Computed values

r²SCAN gives monoclinic Zr₃NiSi₃ in C2/m an elastic constant (C11) of 295 GPa, an elastic constant (C12) of 110 GPa, an elastic constant (C13) of 86.5 GPa, an elastic constant (C22) of 249 GPa, an elastic constant (C23) of 109 GPa and an elastic constant (C33) of 277 GPa. r²SCAN gives orthorhombic Pt₂Sb in Cmc2₁ a formation energy of -0.28 eV/atom. HSE06+SOC gives orthorhombic ThReB₄ in Cmmm a undoped conductivity over relaxation time (300 K) of 180 ×10¹⁸ per Ω m s, a undoped conductivity over relaxation time (600 K) of 180 ×10¹⁸ per Ω m s and a undoped conductivity over relaxation time (900 K) of 180 ×10¹⁸ per Ω m s. r2SCAN+rVV10 predicts that triclinic C₁₇H₁₇BrN₂ in P-1 has a volume of 9.1 Å³/atom. r2SCAN0 gives monoclinic Ca₇Mg₁₆GeF₄₈ in C2 a theoretical band gap of 7.69 eV. TM predicts that monoclinic CoPtCu₁₀ in C2/m has a net magnetic moment of 0.13 μB/atom. r²SCAN predicts that rhombohedral VW₂Mo₂ in R-3m has an interband ε2 (0.5 eV) of 27, an interband ε2 (0.75 eV) of 24, an interband ε2 (1 eV) of 37, an interband ε2 (1.25 eV) of 37, an interband ε2 (1.5 eV) of 32 and an interband ε2 (2 eV) of 26. r²SCAN predicts that orthorhombic Ti₃PdPt₂In₂Al in Amm2 has a states at the Fermi level of 0.20 per eV per atom. r2SCAN+rVV10 predicts that monoclinic K₂GeSe₂S in C2/m has a hole mass (along b) of 1.3 m_e, a hole mass (at 9° from the normal to the ab plane) of 1.9 m_e and a hole mass (at 9° from a) of 19 m_e. r²SCAN predicts that monoclinic K₂Sb₄O₇ in C2/c has a field gradient Vzz (K) of 4.16 ×10²¹ V/m², a field gradient's asymmetry (K) of 0.36, a quadrupole coupling size (K) of 6.06 MHz and a highest NQR line (K) of 3.10 MHz. HSE gives a monoclinic Ba₄WN₄Cl₂(101) slab in P2₁/m (terminated by Cl (out of BaCl), with a half layer of Ba, Ba (out of BaCl) and BaN₂Cl beneath, from the bulk band edges) a surface ionization energy of 3.94 eV. r²SCAN predicts that orthorhombic Sc₇Cu₂Te₂ in Imm2 has a mean Bader basin volume (Sc) of 14.7 Å³, a mean Bader basin volume (Cu) of 33.2 Å³ and a mean Bader basin volume (Te) of 37.0 Å³. r2SCAN+rVV10 predicts that RbLiHg2Cl6 in R-3 has an electron mass (in the ab plane) of 0.56 m_e and an electron mass (along c) of 1.1 m_e. r²SCAN predicts that RbCdSbBr2Cl4 in C2 has a density of 3.322 g/cm³, a mean distance to the nearest neighbour of 2.741 Å, a lattice constant a of 7.126 Å, a lattice constant b of 11.89 Å, a lattice constant c of 7.342 Å and a β of the conventional cell of 93.36 °. r2SCAN+U+rVV10 predicts that trigonal Mg₂CoCl₆ in P-31m has a mean electron effective mass of 27.00 m_e. r²SCAN predicts that the (010) surface of orthorhombic CaVO3 in Pnma has an adsorption energy of whole H2 in r2SCAN of -0.10 eV.